First-principles data

We ran r²SCAN+U on Mn₄Ni₂Zn₃O₁₂ (C2/c) and found that its volume of the conventional unit cell (84 atoms) is 869.4 Å³ and its volume per atom is 10.35 Å³.